DFT results

- tetragonal Ni1 Os1 Sb2 Zr2(201) surface (P-4m2, no. 115), no spin: r²SCAN (remark: may be polar) surface energy σ 1.81 J/m2
- monoclinic La1 Ru1 Si2(010) surface (P2_1/m, no. 11), 8.2 Å film: vdW-DF2 (remark: doubtful: it includes the strain energy of another functional's geometry) surface energy σ 1.01 J/m2
- cubic zinc disulfide(100) surface (Pa-3, no. 205), S termination above Zn: r²SCAN surface energy σ 0.32 J/m2
- orthorhombic Mg1 O4 Zn3(210) surface (Pmn2_1, no. 31): r²SCAN surface energy σ 1.20 J/m2
- cubic Ag1 Bi5 S8(311) surface (F-43m, no. 216): r²SCAN surface energy σ 0.32 J/m2
- monoclinic Na1 Sb1(001) surface (P2_1/c, no. 14): r²SCAN surface energy σ 0.23 J/m2
- rhombohedral lutetium(III) telluride(11-20) surface (R-3, no. 148), 7.3 Å film: HSE surface energy σ 0.47 J/m2
- cubic Co2 Ge1 Zr1(331) surface (Fm-3m, no. 225): r²SCAN surface energy σ 2.17 J/m2